{"compound": "Hg4Se3S", "space_group": "Pm", "method": "r2SCAN+D3(BJ)", "unit cell volume [Å³]": 214.3, "number of formula units Z": 1}